Compound & Space group & System & Theory & Remark & Volume [Å3/atom] \\
\hline
Ta$_{2}$MgO$_{4}$ & Pnnm, No. 58 & - & r²SCAN & - & 11.1 \\
MoW$_{2}$Se$_{6}$ & P$\bar{6}$m2, No. 187 & -0.75% biaxial strain parallel to (0001) & rev-vdW-DF2 & - & 20.9 \\
Cu$_{4}$AgCa & F$\bar{4}$3m, No. 216 & - & PBEsol & - & 14.6 \\
G-phase Ni$_{16}$Ta$_{6}$Ge$_{7}$ & - & - & r²SCAN & - & 12.5 \\
Bi$_{3}$Sn$_{2}$Cd$_{2}$P & C2, No. 5 & - & r²SCAN+rVV10 & - & 33.8 \\
Ru2Ni & Pnma & - & r²SCAN & - & 12.6 \\
ZrTiSi2 & Pmn21 & - & r²SCAN & - & 16.2 \\
Zn2GeSiBiSb3 & P1 & - & BEEF-vdW & - & 30.4 \\
SnAgSr$_{4}$ & C2/c, No. 15 & - & r²SCAN & - & 40.5 \\
MoWSe$_{4}$ & Cm, No. 8 & - & r²SCAN+rVV10 & - & 20.7 \\
Sn$_{2}$Mn$_{2}$Y & I4/mmm, No. 139 & - & PBEsol & not the ground state & 19.8 \\
D022 trinickel aluminide & - & - & BEEF-vdW & - & 11.5 \\
LiSr3Os2O9 & P-3m1 & - & r²SCAN & - & 12.2 \\
AlGaMn$_{2}$ & I4/mmm, No. 139 & - & r²SCAN & - & 14.0 \\
NbTiCN & P4mm, No. 99 & - & HSEsol+SOC & - & 10.1 \\
Sn$_{2}$Ge$_{3}$S$_{2}$Se$_{3}$ & R3m, No. 160 & under uniaxial strain of -1.5% in the [0001] direction & HSEsol & - & 22.7 \\
Er$_{2}$NO & R$\bar{3}$m, No. 166 & - & PBEsol & not the ground state & 13.5 \\
In$_{7}$Np & Fm$\bar{3}$m, No. 225 & - & r²SCAN & - & 26.0 \\
Nb$_{13}$KO$_{33}$ & P1, No. 1 & - & r²SCAN & - & 13.7 \\
RuFe$_{17}$Cu$_{12}$O$_{40}$ & C2/m, No. 12 & - & r²SCAN & - & 10.5 \\
rhombohedral chromium(III) sulfide & R$\bar{3}$, No. 148 & - & r²SCAN & - & 17.2 \\
C16H20O2S & P-1 & - & r²SCAN+rVV10 & - & 8.7 \\
Mn$_{2}$Cu$_{2}$O$_{7}$ & C2/c, No. 15 & - & r²SCAN+U & - & 12.3 \\
VInSbF6 & P3 & - & HSE06 & doubtful: it relaxed to a cell whose proportions differ from the given one's by over 8% & 20.4 \\
4H-tin disulfide & P6$_{3}$mc, No. 186 & pressure: 2 GPa & r²SCAN+D3(BJ) & - & 21.7 \\
AgNi$_{8}$La$_{3}$ & R3m, No. 160 & - & r²SCAN & - & 15.4 \\
CdSn$_{2}$Pb$_{3}$Te$_{6}$ & C2/m, No. 12 & pressure: 1 GPa & HSE06 & - & 31.9 \\
Zn$_{4}$Co$_{3}$Fe & P4/mmm, No. 123 & -1.5% biaxial strain parallel to (001) & SevenNet-0 (machine-learned potential) & - & 12.1 \\
BaPdSn3 & I4mm & - & r²SCAN & - & 27.3 \\
KTaP$_{4}$O$_{13}$ & P2$_{1}$2$_{1}$2$_{1}$, No. 19 & - & r²SCAN & - & 14.1 \\
PbBaFr$_{2}$F$_{6}$ & R3, No. 146 & - & B3LYP+SOC & - & 25.2 \\
La$_{2}$PbBr$_{8}$ & C2/m, No. 12 & - & r²SCAN+rVV10 & - & 32.8 \\